Simulation summary

Q: What does r2SCAN+U shifted to the HSE06 gap give for Li2Mn3GaO8 (C2/m)?
A: The long-wavelength refractive index is 2.17, the electronic dielectric constant is 4.69, the n(589 nm) is 2.26, the long-wavelength birefringence is 0.148, the birefringence at 589 nm is 0.176 and the photon energy at which the direct absorption coefficient reaches 1 μm⁻¹ is 2.74 eV.

Task: estimate the r²SCAN result for ordered Hf0.5Zr1.5Ge (No. 42).
Answer: Hf 5d partial density of states at the Fermi level per eV per Hf atom 0.58, Zr 4d partial density of states at the Fermi level per eV per Zr atom 0.57, Ge 4s partial density of states at the Fermi level per eV per Ge atom 0.010 and Ge 4p partial density of states at the Fermi level per eV per Ge atom 0.099